Simulation summary

C7H4Br2O in P2_1/m, (010) in-plane biaxial strain of -1.5% | HSE06+D3 | unit-cell parameter a 4.027 Å | length of lattice vector b 15.00 Å | c-axis lattice parameter 6.050 Å | calculated density 2.400 g/cm3 | average nearest-neighbour interatomic distance 1.259 Å | minimum first-shell coordination distance d_min of H 1.083 Å
Ag3Al5 in P4/mmm | r2SCAN meta-GGA | unit-cell parameter a 2.846 Å | c-axis lattice parameter 16.16 Å | calculated density 5.819 g/cm3 | average nearest-neighbour interatomic distance 2.813 Å | separation of the closest pair of atoms 2.806 Å
Bi3AsSe3 in P2_1/m | r2SCAN meta-GGA | unit-cell parameter a 8.538 Å | length of lattice vector b 4.216 Å | c-axis lattice parameter 12.16 Å
NiAgSn2 in P21/m, -1.5% uniaxial strain along [010] | DFT (PBEsol) | unit-cell parameter a 5.529 Å | length of lattice vector b 4.000 Å | c-axis lattice parameter 7.214 Å | calculated density 9.008 g/cm3 | average nearest-neighbour interatomic distance 2.663 Å | minimum first-shell coordination distance d_min of Sn 2.639 Å
Nb4VN5 in Amm2 | DFT (PBEsol) | unit-cell parameter a 2.816 Å | length of lattice vector b 14.48 Å | c-axis lattice parameter 5.014 Å | calculated density 8.003 g/cm3 | average nearest-neighbour interatomic distance 2.169 Å
Ba5Ca in P-62m | DFT (PBEsol) | unit-cell parameter a 7.367 Å | c-axis lattice parameter 6.944 Å | calculated density 3.698 g/cm3 | average nearest-neighbour interatomic distance 4.224 Å | mean nearest-neighbour (NN) distance of barium for a coordination number of 12 4.255 Å
CrV3P4 in Pm, (001) in-plane biaxial strain of -2% | r2SCAN meta-GGA | unit-cell parameter a 5.327 Å | length of lattice vector b 3.091 Å | c-axis lattice parameter 6.139 Å | calculated density 5.399 g/cm3 | average nearest-neighbour interatomic distance 2.314 Å | minimum first-shell coordination distance d_min of P 2.293 Å
Sc5MnPd4 in P4/mmm, in the ferromagnetic phase | DFT (PBEsol) | unit-cell parameter a 3.213 Å | c-axis lattice parameter 16.46 Å | calculated density 6.895 g/cm3 | average nearest-neighbour interatomic distance 2.785 Å
Pb3O4 in P4_2/mbc, [110] axis strained uniaxially by -3.6% | r2SCAN meta-GGA | unit-cell parameter a 8.774 Å | c-axis lattice parameter 6.706 Å | calculated density 8.829 g/cm3 | average nearest-neighbour interatomic distance 2.191 Å | minimum first-shell coordination distance d_min of Pb 2.124 Å | longest Pb–X distance (X = first-shell neighbor) 2.340 Å [experimental value: unstrained Pb3O4 (minium, P42/mbc): density = 9.1 g/cm³ (given as specific gravity); unstrained Pb3O4 (tetragonal, P42/mbc): a = 8.815, c = 6.563 Å]
Mg3Y3Pd2Au, (10-10)-oriented film, thickness: approx. 13 Å, indexing: ordered cell | DFT (PBEsol) | unit-cell parameter a 4.024 Å | length of lattice vector b 7.431 Å | average nearest-neighbour interatomic distance 2.793 Å | vertical height h between the lowest and highest atoms 11.37 Å
NiAgPd2In2 in P3m1 | DFT (PBEsol) | unit-cell parameter a 4.462 Å | c-axis lattice parameter 5.528 Å | calculated density 10.61 g/cm3 | average nearest-neighbour interatomic distance 2.673 Å
Ti3Ni4Ge4 in Immm, under an applied pressure of 9 GPa | r2SCAN meta-GGA | unit-cell parameter a 3.718 Å | length of lattice vector b 6.322 Å | c-axis lattice parameter 12.22 Å | calculated density 7.731 g/cm3 | average nearest-neighbour interatomic distance 2.383 Å | minimum first-shell coordination distance d_min of Ni 2.266 Å
Sn2Pb3Si3 in Amm2, (001) in-plane biaxial strain of -0.75% | r2SCAN meta-GGA | unit-cell parameter a 4.345 Å | length of lattice vector b 8.885 Å | c-axis lattice parameter 12.85 Å | calculated density 6.314 g/cm3 | average nearest-neighbour interatomic distance 2.675 Å | minimum first-shell coordination distance d_min of Pb 2.648 Å
Zr3Sc3Rh4In6 in Amm2, under an applied pressure of 8 GPa | r2SCAN meta-GGA | unit-cell parameter a 6.469 Å | length of lattice vector b 12.67 Å | c-axis lattice parameter 7.317 Å | calculated density 8.355 g/cm3 | average nearest-neighbour interatomic distance 2.779 Å | minimum first-shell coordination distance d_min of Sc 2.719 Å
ferroelectric LiNbO3, Te_Nb defect, x_Te = 7.14% | r2SCAN meta-GGA | unit-cell parameter a 5.141 Å | c-axis lattice parameter 13.90 Å | avg. dopant–NN distance (6 neighbors) 2.046 Å | atomic volume change ΔΩ/Ω0 0.272 %
SnPt2S2Se4 in P3m1, -0.75% uniaxial strain along [0001] | r2SCAN+D3(BJ) | unit-cell parameter a 3.703 Å | c-axis lattice parameter 16.44 Å | calculated density 7.559 g/cm3 | average nearest-neighbour interatomic distance 2.526 Å | minimum first-shell coordination distance d_min of S 2.433 Å | longest S–X distance (X = first-shell neighbor) 2.590 Å